Computed values

r²SCAN+SOC predicts that AgAsS2 [R-3] has a r2SCAN+SOC band gap of 1.70 eV. Experimentally, AgAsS2 (phase not stated) has a band gap of 2.11 eV (295 K, indirect, polarization parallel to crystal axis, indirect absorption edge).